DFT results

1. chalcopyrite ZnGeSb2 [I-42d], (102) surface: DFT (PBEsol) work function φ 4.49 eV
2. (100) WPt4Cu3 surface [No. 139], 5.8 Å thin film: BEEF-vdW work function φ 5.33 eV
3. (100) Mg3Ge2 surface [No. 96], 8.0 Å thin film: r2SCAN+SOC work function φ 3.84 eV
4. (100) Ta2Mo surface [No. 12], 16.0 Å thin film: r2SCAN+SOC work function φ 3.92 eV